{"compound": "Co₃Mn₂As", "space_group": "P3̄m1", "method": "DFT (r2SCAN)", "volume of the conventional unit cell (6 atoms) [Å³]": 70.08}
{"compound": "PdAgCo₂", "space_group": "P2₁/m", "method": "EAM (force field)", "volume of the conventional unit cell [Å³]": 109.4, "number of formula units Z": 2}
{"compound": "AlCdPd₂", "space_group": "P4/mmm", "method": "DFT (r2SCAN)", "volume of the conventional unit cell [Å³]": 62.24, "number of atoms in the cell": 4, "volume per atom [Å³]": 15.56}
{"compound": "MnRuO₄", "space_group": "Cmmm", "method": "PET-OMat-S (machine-learned potential)", "volume of the conventional unit cell [Å³]": 127.3, "number of atoms in the cell": 12}
{"compound": "Co₃SrBaO₅", "space_group": "Amm2", "method": "SevenNet-0 (machine-learned potential)", "remark": "doubtful: it relaxed to a cell whose proportions differ from the given one's by over 8%", "volume of the conventional unit cell (Z = 2) [Å³]": 300.2}
{"compound": "ZrHfSe₂Te₂", "space_group": "Pm", "method": "PBE+D3(BJ)", "volume of the conventional unit cell (6 atoms) [Å³]": 158.9}
{"compound": "Ba3Ge2Se2", "space_group": "P2/c", "method": "DFT (r2SCAN)", "volume of the conventional unit cell (28 atoms) [Å³]": 1031}
{"compound": "Li2MnO2", "space_group": "P-3m1", "method": "r2SCAN+U", "volume of the conventional unit cell [Å³]": 45.80, "number of formula units Z": 1, "volume per atom [Å³]": 9.160}
{"compound": "ZnHgS₂", "space_group": "R3m", "method": "DFT (r2SCAN)", "volume of the conventional unit cell (hexagonal axes) [Å³]": 271.2, "number of formula units Z": 3}
{"compound": "SnIn₂CdO₆", "space_group": "P3̄m1", "method": "r2SCAN+D3(BJ)", "volume of the conventional unit cell (Z = 1) [Å³]": 133.3, "volume per atom [Å³]": 13.33}
{"compound": "HfSeS", "space_group": "R3m", "method": "DFT (r2SCAN)", "volume of the conventional unit cell (hexagonal axes, Z = 3) [Å³]": 230.2}
{"compound": "Al₂Au₂Th", "space_group": "I4/mmm", "method": "DFT (r2SCAN)", "volume of the conventional unit cell [Å³]": 203.5, "number of formula units Z": 2, "volume per atom [Å³]": 20.35}
{"compound": "TaNbCo6", "space_group": "P4/mmm", "method": "DFT (r2SCAN)", "volume of the conventional unit cell [Å³]": 93.39, "number of formula units Z": 1}
{"compound": "BaAg2P2", "space_group": "I4/mmm", "method": "DFT (r2SCAN)", "volume of the conventional unit cell [Å³]": 213.8, "number of formula units Z": 2}
{"compound": "AuAgCuMg₃Y₃", "space_group": "P6̄", "method": "DFT (r2SCAN)", "volume of the conventional unit cell (Z = 1) [Å³]": 202.6}
{"compound": "NiCa₃Si₆", "space_group": "R3m", "method": "DFT (r2SCAN)", "volume of the conventional unit cell (hexagonal axes, 30 atoms) [Å³]": 614.1}
{"compound": "SnHfPb₂O₆", "space_group": "Pmm2", "method": "MACE-MPA-0 (machine-learned potential)", "volume of the conventional unit cell [Å³]": 144.7, "number of atoms in the cell": 10}
{"compound": "TiNb2Si2", "space_group": "P4/mbm", "method": "r2SCAN-L", "volume of the conventional unit cell [Å³]": 155.4, "number of formula units Z": 2}
{"compound": "PtRhTi", "space_group": "P6₃/mmc", "method": "DFT (r2SCAN)", "volume of the conventional unit cell [Å³]": 88.41, "number of atoms in the cell": 6}
{"compound": "Mo₃ZrSi₈", "space_group": "C222", "method": "DFT-PBEsol", "volume of the conventional unit cell (Z = 2) [Å³]": 335.5}
{"compound": "Zn₃MgSe₂Te₂", "space_group": "P3m1", "method": "MS2", "volume of the conventional unit cell (8 atoms) [Å³]": 211.6, "volume per atom [Å³]": 26.45}
{"compound": "NbAg₃S₄", "space_group": "P4̄3m", "method": "DFT (r2SCAN)", "volume of the conventional unit cell (8 atoms) [Å³]": 220.8}
{"compound": "PbCu₄SiS₄Se₂", "space_group": "Cm", "method": "DFT (r2SCAN)", "volume of the conventional unit cell [Å³]": 487.6, "number of atoms in the cell": 24, "volume per atom [Å³]": 20.32}
{"compound": "Ba2CdSnH8", "space_group": "P4mm", "method": "PBE+D3(BJ)", "volume of the conventional unit cell (Z = 1) [Å³]": 174.3}
{"compound": "GaZn₂Rh₆Hf₃", "space_group": "Immm", "method": "r2SCAN+rVV10", "volume of the conventional unit cell [Å³]": 359.9, "number of atoms in the cell": 24}
{"compound": "Ta4W3Ru", "space_group": "C2/m", "method": "MACE-MPA-0 (machine-learned potential)", "volume of the conventional unit cell (Z = 4) [Å³]": 537.9}
{"compound": "TlAgS", "space_group": "Pnma", "method": "DFT (r2SCAN)", "volume of the conventional unit cell [Å³]": 291.5, "number of atoms in the cell": 12, "volume per atom [Å³]": 24.29}
{"compound": "Sc4CuZnAl2", "space_group": "R-3m", "method": "DFT (r2SCAN)", "volume of the conventional unit cell (hexagonal axes, 24 atoms) [Å³]": 449.0}
{"compound": "Al₄AsSb₃", "space_group": "R3m", "method": "SevenNet-l3i5 (machine-learned potential)", "volume of the conventional unit cell (hexagonal axes) [Å³]": 688.2, "number of atoms in the cell": 24}
{"compound": "AuPdV", "space_group": "Ama2", "method": "DFT (r2SCAN)", "volume of the conventional unit cell (Z = 4) [Å³]": 187.1}
{"compound": "Ni₂Mn", "space_group": "I4₁/amd", "method": "DFT-PBEsol", "volume of the conventional unit cell [Å³]": 264.3, "number of formula units Z": 8}
{"compound": "InGaAl2Se6", "space_group": "R3", "method": "DFT-PBE", "volume of the conventional unit cell (hexagonal axes) [Å³]": 679.7, "number of formula units Z": 3, "volume per atom [Å³]": 22.66}